DFT results

r²SCAN+U gives BaCeCl5 (C2/c) an average partial charge on barium by Bader partitioning of 1.66 e, an average partial charge on cerium by Bader partitioning of 2.12 e and an average partial charge on chlorine by Bader partitioning of -0.76 e.